Simulation summary

| crystal | symmetry | case | theory | remark | result |
|---|---|---|---|---|---|
| Mo5InB5 | Cmmm | (010) surface | the study of adsorption in HSE06 (starting from r2SCAN's structures) | - | adsorption energy of O by HSE06 1.24 eV |
| ZrNiBaS₃ | Cmcm | - | r2SCAN meta-GGA | - | shear modulus 43.4 GPa; Young's modulus 110 GPa; Poisson ratio 0.26; density 5.13 g/cm³; hydrostatic bulk modulus 76.8 GPa; universal anisotropy index 0.53 |
| LaZn(100) [Pm3̄m]/ZnAl₂Te₄(100) [I4̄] | - | - | r2SCAN+rVV10 with HSE06 band edges | this method failed a lab check: a barrier's change between two metals on one substrate | electron barrier 0.798 eV; hole barrier 1.40 eV |
| sodalite-type Al₆Cd₄O₁₂Te | - | positive charge carriers (holes) | HSE06+SOC | The holes are so heavy that they may hop rather than move in bands, which the calculation assumes | Seebeck coefficient at 900 K (doping 1e+18 per cm³) 808 μV/K; Seebeck coefficient at 900 K (doping 1e+19 per cm³) 610 μV/K; Seebeck coefficient at 900 K (doping 1e+20 per cm³) 411 μV/K; Seebeck coefficient at 900 K (doping 1e+21 per cm³) 206 μV/K |
| Al₂CTe | I4̄2d | - | HSE06+SOC | - | undoped Seebeck coefficient with scattering by density of states (900 K) -719 μV/K |
| YLaSbP | R3m | - | PET-OMAD-S (machine-learned potential) | - | formation energy -1.3 eV/atom |
| ScY₂N₃ | Immm | - | r2SCAN meta-GGA | has imaginary modes | electronic permittivity 9.92; refractive index 3.15; birefringence 0.037; reflectance below the gap 0.268; electronic polarisability 14.6 Å³ per formula unit; highest polar longitudinal frequency 599 cm-1 |
| GaPd₃Ca₂ | R3̄m | - | r2SCAN meta-GGA | - | density of states within about 0.2 eV of the Fermi level 0.397 states/eV per atom; shear modulus (Hill average) 35.66 GPa; Young's modulus (Hill average) 95.07 GPa; elastic constant C11 159.3 GPa; elastic constant C12 57.28 GPa; elastic constant C13 63.16 GPa |
| Zr₂Sc₂O₇ | C2/m | - | HSE06 hybrid DFT | - | electronic permittivity 3.60; refractive index 1.90; birefringence 0.057; reflectance below the gap 0.096; electronic polarisability 17.9 Å³ per formula unit |
| CsK2LiH4 | Cmcm | - | r2SCAN meta-GGA | - | quadrupole coupling size (K) 1.14 MHz; highest NQR line (K) 0.631 MHz; field gradient Vzz (Li) -0.143 ×10²¹ V/m²; field gradient's asymmetry (Li) 0.39; quadrupole coupling size (Li) 0.138 MHz; highest NQR line (Li) 0.071 MHz |
| Co₂LiP₃O₁₀ | P2₁/m | - | r2SCAN+U | without LO-TO splitting | highest zone-center phonon 1246 cm-1 |
| GaInFe₁₆ | C2/m | - | GGA-PBEsol | - | mean distance from Ga to its 8 nearest neighbours 2.515 Å; mean distance from In to its 8 nearest neighbours 2.561 Å |
| pyrite-type plumbic oxide | Pa3̄ | T = 600 K | r2SCAN meta-GGA | - | frequency below which heat is carried (50%) 73 cm-1; frequency below which heat is carried (90%) 240 cm-1 |
| Al₃Nb₄Ti₂C₃ | C2/c | - | r2SCAN meta-GGA | - | plasma frequency 3.56 eV; rms Fermi velocity 4.52 ×10⁵ m/s; resistivity times mean free path 18.9 ×10⁻¹⁶ Ω m²; lowest plasma frequency 2.36 eV; highest plasma frequency 4.03 eV; resistivity times mean free path along best axis 15.4 ×10⁻¹⁶ Ω m² |
| Sn₃TiCa₄Si₄O₂₀ | P1̄ | - | r2SCAN shifted to the HSE06 gap | - | refractive index at long wavelengths 1.78; electronic permittivity 3.16; refractive index at 589 nm 1.80; birefringence at long wavelengths 0.053; birefringence at 589 nm 0.057; Abbe number 47 |
| AuRh₃Ba₈ | R3̄m | - | r2SCAN+rVV10 | - | calculated layer band gap 0.00 eV |